[PBEsol] CuNiSeTe (space group R3m): unit cell volume (hexagonal axes) = 204.9 Å³, number of atoms in the cell = 12
[r2SCAN+rVV10] LiAlTe2 (lithium aluminum ditelluride) (space group P21/c): volume of the unit cell = 451.8 Å³, number of atoms in the cell = 16